[HSE06] GaAg3 intermetallic (P-6m2): unit cell volume (Z = 1) = 69.77 Å³, volume per atom = 17.44 Å³
[r²SCAN] Cd2Ga2O5 (R3m): unit cell volume (hexagonal axes) = 338.9 Å³, number of formula units Z = 3
[PBEsol] ScCuOTe (Pmm2): unit cell volume (Z = 1) = 70.79 Å³
[PET-MAD-S 1.6 (machine-learned potential)] zirconium silicide Zr3Si (Pm-3m): unit cell volume (4 atoms) = 79.27 Å³, volume per atom = 19.82 Å³
[r²SCAN] barium hafnium nitride BaHfN2 (P4/nmm): unit cell volume = 142.7 Å³, number of atoms in the cell = 8
[r²SCAN+rVV10] C8H2Cu2N12O (C2/c): unit cell volume = 1258 Å³, number of formula units Z = 4, volume per atom = 12.58 Å³
[optB86b-vdW] NbSeS (R3m): unit cell volume (hexagonal axes, 9 atoms) = 186.0 Å³
[r²SCAN] Nb3Fe3Al2 intermetallic (R-3m): unit cell volume (hexagonal axes, 72 atoms) = 1055 Å³
[r²SCAN+rVV10] Ge2SiI6 (R-3): unit cell volume (hexagonal axes) = 946.3 Å³, number of formula units Z = 3
[MACE-MPA-0 (machine-learned potential)] thallium silver sulfide TlAgS (P-6m2): unit cell volume = 77.30 Å³, number of atoms in the cell = 3, volume per atom = 25.77 Å³
[r²SCAN] Zr4SiAs (P4/mcc): unit cell volume (12 atoms) = 235.0 Å³
[PBEsol] FePt3Ni2 intermetallic (Cmmm): unit cell volume = 156.7 Å³, number of atoms in the cell = 12
[PET-OMAD-S (machine-learned potential)] W (wolfram): unit cell volume (2 atoms) = 31.41 Å³
[r²SCAN] Ag5H3F2 (C2/m): unit cell volume = 240.3 Å³, number of formula units Z = 2
[r²SCAN] lithium tantalum oxide LiTaO2 (R3m): unit cell volume (hexagonal axes) = 122.2 Å³, number of formula units Z = 3, volume per atom = 10.18 Å³
[r²SCAN] double perovskite Ba2YOsO6: unit cell volume = 586.8 Å³, number of atoms in the cell = 40, volume per atom = 14.67 Å³
[BEEF-vdW] SiTe2 (silicon ditelluride) (C2/c): unit cell volume = 471.4 Å³, number of formula units Z = 4
[PBE] SiSn (Pm-3m): unit cell volume = 42.48 Å³, number of atoms in the cell = 2
[HISS] Sc2Ag3 (I4/mmm): unit cell volume (Z = 2) = 194.7 Å³, volume per atom = 19.47 Å³
[optB86b-vdW] palladium sulfide Pd2S3 (Pmmn): unit cell volume = 212.2 Å³, number of atoms in the cell = 10
[r²SCAN+rVV10] Na2Ge(OH)6 (sodium hexahydroxogermanate(IV)) (R-3): unit cell volume (hexagonal axes) = 373.0 Å³, number of atoms in the cell = 45
[r²SCAN] lutetium iron cobalt silicide LuFeCoSi2 (I-4m2): unit cell volume = 140.4 Å³, number of formula units Z = 2
[r²SCAN] titanium tin antimonide Ti4SnSb (P-6m2): unit cell volume = 109.2 Å³, number of atoms in the cell = 6
[Stillinger-Weber (force field)] cadmium zinc selenide CdZnSe2 (P-4m2): unit cell volume = 100.4 Å³, number of formula units Z = 1, volume per atom = 25.11 Å³
[r²SCAN] tantalum technetium carbide Ta2TcC2 (P4/nmm): unit cell volume = 118.7 Å³, number of formula units Z = 2
[HSE06] NaLuTe2 (P63/mmc): unit cell volume = 251.3 Å³, number of atoms in the cell = 8
[r²SCAN] strontium niobium oxide Sr5Nb5O17 (Pnnm): unit cell volume = 742.0 Å³, number of formula units Z = 2, volume per atom = 13.74 Å³
[PBEsol] YLu3Ni16Cd4 (P-43m): unit cell volume (24 atoms) = 326.6 Å³
[r²SCAN+rVV10] CuP2 (copper diphosphide) (P21/c): unit cell volume (Z = 4) = 189.7 Å³, volume per atom = 15.81 Å³
[PET-MAD-S 1.6 (machine-learned potential)] calcium mercury iodide CaHgI3 (R3c): unit cell volume (hexagonal axes, Z = 6) = 1212 Å³
[PBE] hafnium molybdenum silicide HfMoSi (Pnma): unit cell volume = 200.0 Å³, number of atoms in the cell = 12
[r²SCAN+rVV10] B2P2N2Br4Cl6 (Cmce): unit cell volume = 1579 Å³, number of atoms in the cell = 64